Calculations on AcCd5 (P6/mmm, hexagonal) with r²SCAN yield a Vzz(Ac) of 1.96 ×10²¹ V/m² and an EFG asymmetry parameter η at the Ac site of 0.00.

Calculations on C8H12BClN4Se2Zn (P-1, triclinic) with r²SCAN+rVV10 shifted to the HSE06 gap yield a direct absorption edge (α = 1 μm⁻¹) of 4.39 eV, a calculated excess of the optical onset over the energy gap of 0.12 eV, a direct absorption edge (α = 10 μm⁻¹) of 4.43 eV, an optical absorption coefficient for vertical transitions at a wavelength of 589 nm of 0.00 per μm and a photovoltaic efficiency limit of a 0.5 μm film from direct optical transitions of 0.0 %.

Calculations on Ba2FeTiO6 (Fm-3m, cubic) with HSE06 yield a largest unsigned sphere-projected magnetic moment among iron sites of 4.06 μ_B.

Calculations on Nb2MoO6 (P2/c, monoclinic) with r²SCAN+U yield an elastic stiffness constant C46 of -20.0 GPa.

Calculations on Mn2FeGe5 (P-4n2, tetragonal) (absolute temperature 300 K) with r²SCAN (remark: metallic, and in good metals electrons carry most of the heat; the lattice part leaves out scattering by electrons, so may be too high) yield an a-axis lattice thermal conductivity of a single 100 nm grain of 1.8 W m-1 K-1, a κL ∥ b (within one 100 nm grain) of 1.8 W m-1 K-1 and a c-axis κph within one 100 nm crystallite of 1.3 W m-1 K-1.

Calculations on La2PdZn4Ge3 (P-4m2, tetragonal) with r²SCAN yield an unscreened intraband plasma energy of 3.50 eV, a minimum principal-axis bare plasma energy ħω_p,min of 2.28 eV, a lowest volume plasmon energy Ep of 13.45 eV, an opaque-surface solar absorptance α_sol of 45 %, a luminous transmittance of a 10 nm thick film of 19 % and a spectral width of the hyperbolic regime of 0.00 eV.

With r²SCAN, we obtain for Ba4Ca3Mg (P4/mmm, tetragonal) a mean atoms-in-molecules (AIM) charge on Ba of 0.71 e, a mean atoms-in-molecules (AIM) charge on Ca of -0.55 e and a mean atoms-in-molecules (AIM) charge on Mg of -1.18 e.

Calculations on Ta2CAs (P6_3/mmc, hexagonal) with r²SCAN yield a Fermi-level DOS including spin-orbit effects of 0.28 per eV per atom.

Calculations on MoN2 (P63/mmc) (+0.8% uniaxial strain along [1-100]) with HSE06 yield a calculated smallest direct gap of 1.565 eV.

Calculations on CsH2AsO3S (Cm, monoclinic) with r²SCAN yield a m* of holes at 2° from the a-axis of 4.3 m_e, a b-axis hole mass mh,b of 9.6 m_e and a valence-band hole effective mass at an angle of 2° to the reciprocal axis c* of 28 m_e.

Calculations on Eu on Ge(001) with r²SCAN yield a γ_int of -1.93 J/m2.

Calculations on CuScS2 (R3m, rhombohedral) with r²SCAN shifted to the HSE06 gap yield a no(589 nm) of 3.16 and a refractive index along the c axis at 589 nm of 3.26.

Calculations on ZrGeSi (Cmcm, orthorhombic) with r²SCAN yield a Drude plasma frequency of 3.30 eV, a root mean square (RMS) electron velocity on the Fermi surface of 6.12 ×10⁵ m/s, a bulk resistivity × electron mean free path of 29.8 ×10⁻¹⁶ Ω m², a minimum plasma energy ħω_p of 2.05 eV, a highest plasma frequency ωp in any direction of 3.91 eV and a product of resistivity and electron mean free path along the most favourable axis of 22.7 ×10⁻¹⁶ Ω m².

With r²SCAN+rVV10, we obtain for K2PaTe3 (C2/m, monoclinic) a volume of 37.8 Å3/atom.

Calculations on Mg2Rh2In (Immm, orthorhombic) with r²SCAN yield a Drude plasma frequency of 4.49 eV, a root mean square (RMS) electron velocity on the Fermi surface of 6.75 ×10⁵ m/s, a bulk resistivity × electron mean free path of 17.4 ×10⁻¹⁶ Ω m², a minimum plasma energy ħω_p of 3.84 eV, a highest plasma frequency ωp in any direction of 5.39 eV and a product of resistivity and electron mean free path along the most favourable axis of 12.9 ×10⁻¹⁶ Ω m².

With HSE06, we obtain for Ca2MnFeO5 (Pnma, orthorhombic) a largest unsigned sphere-projected magnetic moment among iron sites of 3.72 μ_B, a largest unsigned sphere-projected magnetic moment among manganese sites of 3.23 μ_B and a largest unsigned sphere-projected magnetic moment among oxygen sites of 0.14 μ_B.

With HSE06, we obtain for F at the O position adjacent to Mg at the Sc position in bixbyite scandium(III) oxide a metastable (0/−1) acceptor level above the valence band of 5.61 eV and a metastable (0/−1) acceptor level below the conduction band of 0.09 eV.

Calculations on the HfOs/SiGe (001) metal-semiconductor junction with r²SCAN yield a γ_int of 1.16 J/m2.

Calculations on Ba5Al5Bi (P-6m2, hexagonal) with r²SCAN yield a calculated band gap with SOC of 0.00 eV.

Calculations on Nb2Se (P4/nmm, tetragonal) with r²SCAN+rVV10 yield a Drude plasma frequency of 2.92 eV, a root mean square (RMS) electron velocity on the Fermi surface of 3.22 ×10⁵ m/s, a bulk resistivity × electron mean free path of 21.3 ×10⁻¹⁶ Ω m², a minimum plasma energy ħω_p of 2.05 eV, a highest plasma frequency ωp in any direction of 3.27 eV and a product of resistivity and electron mean free path along the most favourable axis of 17.3 ×10⁻¹⁶ Ω m².

With MACE-MPA-0 (machine-learned potential), we obtain for SnSiGe3O9 (C2, monoclinic) a volume of 12.8 Å3/atom.

Calculations on Li2BaTe2 (I4/mmm, tetragonal) with GGA-PBEsol yield a K0 of 33 GPa.

Calculations on Zn substituting for Mg in CaMgGa2 (Fm-3m) (1 in 8) with r²SCAN yield a ΔE_sub of 0.60 eV.

Calculations on Ti2Ni4Zn3 (C2/m, monoclinic) with r²SCAN yield a Ti-3d N(EF) per eV per Ti atom of 0.71, a Ni-3d N(EF) per eV per Ni atom of 0.37 and a Zn-3d N(EF) per eV per Zn atom of 0.007.